Simulation summary

As measured, the interface of GaN with Al0.25Ga0.75N has a conduction band offset of 0.36 eV (in size). We ran r2SCAN+rVV10 with HSE06 band edges on P63mc GaN(11-20) on top of Cm AlGa3N4(010) [wurtzite (11-20)] and found that its valence band offset (GaN relative to AlGa3N4) is 0.176 eV and its conduction band offset (GaN relative to AlGa3N4) is -0.357 eV.